DFT results

With PBEsol+DMFT, we obtain for tetragonal PdAl<sub>2</sub>Se<sub>4</sub> in P-42m, no. 111 an electronic specific heat coefficient C<sub>el</sub>/T of 14.441 mJ/(mol K²). Calculations on tetragonal Hf<sub>2</sub>RuAu in P4/mmm, no. 123 with r2SCAN yield an energy above the ground-state hull of 101 meV per atom, a cohesive energy of 6.23 eV atom⁻¹, a total density of states (TDOS) at E<sub>F</sub> of 0.61 per eV per atom, a bare Sommerfeld coefficient of 5.72 mJ/(mol K²), a theoretical density of 14.96 g/cm³ and a formation energy E<sub>f</sub> calculated with spin–orbit coupling (SOC) of -0.645 eV atom⁻¹. Calculations on monoclinic TiPd<sub>8</sub>Al<sub>2</sub> in C2/m, no. 12 with r2SCAN yield an energy above the ground-state hull of 62 meV per atom, a cohesive energy of 4.71 eV atom⁻¹, a total density of states (TDOS) at E<sub>F</sub> of 0.49 per eV per atom, a bare Sommerfeld coefficient of 12.6 mJ/(mol K²) and a theoretical density of 9.81 g/cm³. Calculations on orthorhombic SrGaP in Pnma, no. 62 with r2SCAN yield an energy above the ground-state hull of 13 meV per atom, a cohesive energy of 3.62 eV atom⁻¹, a total density of states (TDOS) at E<sub>F</sub> of 0.03 per eV per atom, a bare Sommerfeld coefficient of 0.24 mJ/(mol K²) and a theoretical density of 4.29 g/cm³. With r2SCAN, we obtain for tetragonal Sr<sub>2</sub>Ir<sub>3</sub>AuSn<sub>4</sub> in P-4m2, no. 115 an energy above the ground-state hull of 67 meV per atom, a cohesive energy of 4.64 eV atom⁻¹, a total density of states (TDOS) at E<sub>F</sub> of 0.61 per eV per atom, a bare Sommerfeld coefficient of 14.4 mJ/(mol K²), a theoretical density of 10.29 g/cm³ and a formation energy E<sub>f</sub> calculated with spin–orbit coupling (SOC) of -0.490 eV atom⁻¹. Calculations on trigonal Cs<sub>2</sub>BaTa<sub>6</sub>O<sub>3</sub>Br<sub>15</sub> in P-31c, no. 163 with r²SCAN+rVV10 yield an energy above the ground-state hull of 2 meV per atom, a cohesive energy of 4.81 eV atom⁻¹, a total density of states (TDOS) at E<sub>F</sub> of 0.40 per eV per atom, a bare Sommerfeld coefficient of 25.1 mJ/(mol K²), a theoretical density of 6.20 g/cm³ and a formation energy E<sub>f</sub> calculated with spin–orbit coupling (SOC) of -1.677 eV atom⁻¹. Calculations on monoclinic La<sub>3</sub>PtSn<sub>3</sub> in C2/m, no. 12 with r2SCAN yield an energy above the ground-state hull of 19 meV per atom, a cohesive energy of 4.90 eV atom⁻¹, a total density of states (TDOS) at E<sub>F</sub> of 0.52 per eV per atom, a bare Sommerfeld coefficient of 8.54 mJ/(mol K²), a theoretical density of 7.96 g/cm³ and a formation energy E<sub>f</sub> calculated with spin–orbit coupling (SOC) of -1.000 eV atom⁻¹. Calculations on Ta4Pd3S16 in C2/m with r²SCAN+rVV10 yield an energy above the ground-state hull of 60 meV per atom, a cohesive energy of 4.92 eV atom⁻¹, a total density of states (TDOS) at E<sub>F</sub> of 0.11 per eV per atom, a bare Sommerfeld coefficient of 6.2 mJ/(mol K²), a theoretical density of 5.77 g/cm³ and a formation energy E<sub>f</sub> calculated with spin–orbit coupling (SOC) of -0.751 eV atom⁻¹. With r2SCAN, we obtain for Au2Al with Ni on 3 of 16 Au sites and Ga on 2 of 8 Al sites (remark: it fails the test of stability) a ΔV/V on formation from the elements of -4.95 %, a ΔH<sub>f</sub> of -0.282 eV/atom and an energy relative to the lowest-energy decomposition products of 0.054 eV/atom. Calculations on CaPdCuSi2 in I-4m2 with r2SCAN yield an energy above the ground-state hull of 11 meV per atom, a cohesive energy of 4.50 eV atom⁻¹, a total density of states (TDOS) at E<sub>F</sub> of 0.42 per eV per atom, a bare Sommerfeld coefficient of 4.90 mJ/(mol K²) and a theoretical density of 5.27 g/cm³. Calculations on tetragonal Pb<sub>2</sub>MgCrO<sub>6</sub> in I4/m, no. 87 with PBEsol+DMFT yield an electronic specific heat coefficient C<sub>el</sub>/T of 6.87 mJ/(mol K²). Calculations on cubic ZrNH in F-43m, no. 216 with r2SCAN yield a lowest zone-center optical phonon frequency (negative if imaginary) of 350.4 cm⁻¹, an average linear thermal expansion coefficient at 300 K of 6.584 ppm/K, a Grüneisen parameter at 300 K of 1.786, a C<sub>p</sub> at 300 K of 42.96 J/(mol K) and a S(298.15 K) of 40.26 J/(mol K). With r²SCAN+U, we obtain for rhombohedral ZnCo<sub>3</sub>O<sub>7</sub> in R-3, no. 148 a heat capacity at constant volume (50 K) of 16 J/(mol K), a heat capacity at constant volume (100 K) of 55 J/(mol K), a heat capacity at constant volume (200 K) of 135 J/(mol K), a heat capacity at constant volume (298 K) of 189 J/(mol K), a heat capacity at constant volume (600 K) of 248 J/(mol K) and a heat capacity at constant volume (1000 K) of 264 J/(mol K). With r2SCAN, we obtain for monoclinic Sr<sub>2</sub>BiPdO<sub>6</sub> in P2<sub>1</sub>/c, no. 14 an energy above the ground-state hull of 27 meV per atom, a cohesive energy of 4.50 eV atom⁻¹, a total density of states (TDOS) at E<sub>F</sub> of 0.18 per eV per atom, a bare Sommerfeld coefficient of 4.2 mJ/(mol K²), a theoretical density of 7.10 g/cm³ and a formation energy E<sub>f</sub> calculated with spin–orbit coupling (SOC) of -1.752 eV atom⁻¹. With PBEsol+DMFT, we obtain for cubic TiNiCo<sub>4</sub> in F-43m, no. 216 an electronic specific heat coefficient C<sub>el</sub>/T of 80.22 mJ/(mol K²). Calculations on tetragonal NaCuC<sub>2</sub> in P4/mmm, no. 123 with r2SCAN yield a vibrational entropy S<sub>vib</sub> at T = 50 K of 14.0 J/(mol K), a vibrational entropy S<sub>vib</sub> at T = 100 K of 37.2 J/(mol K), a vibrational entropy S<sub>vib</sub> at T = 200 K of 76.0 J/(mol K), a vibrational entropy S<sub>vib</sub> at T = 298 K of 105.2 J/(mol K), a vibrational entropy S<sub>vib</sub> at T = 600 K of 164.0 J/(mol K) and a vibrational entropy S<sub>vib</sub> at T = 1000 K of 211.2 J/(mol K).